First-principles data

[r2SCAN, from the Fermi surface] Hf₃CaN₄ (P6₃/mmc, no. 194): direction-averaged plasma frequency = 4.63 eV
[r2SCAN+rVV10] C38H12F10N4 (P-1): electron DOS effective mass = 5.6 mₑ, conduction band effective density of states N_c at 300 K = 3.3e+20 per cm³, E_CB2 − E_CB1 = 0.20 eV, hole effective mass = 1.8 mₑ, density of states effective mass of holes = 3.1 mₑ, hole effective density of states (Nv) at 300 K = 1.4e+20 per cm³
[r2SCAN] PtNa₃H₄ (Cmcm, no. 63): CIELAB lightness L* = 67, a* value = 0.00, b* = 2, CIELAB chroma C* = 2
[PBEsol] In₂GeSTe₂(1 1 0) (I4mm, no. 107), d_slab = 5.9 Å (remark: doubtful): density of states within about 0.2 eV of the Fermi energy = 0.412 states/eV per atom
[r2SCAN+rVV10] Pt₃GeSe₅ (Pnma, no. 62): volume = 21.5 Å3/atom
[r2SCAN] BePt₄Co (P4/mmm, no. 123): CIELAB lightness L* = 85, a* value = 1, b* = 3, CIELAB chroma C* = 3
[r2SCAN] Co₃FeY₂Si₄ (P-4m2, no. 115): total magnetic moment per atom = 0.00 μ_B/atom
[r2SCAN] Ga₂Hf₆B (P-62m, no. 189): mean imaginary part of the interband dielectric function from 800 to 2500 nm = 22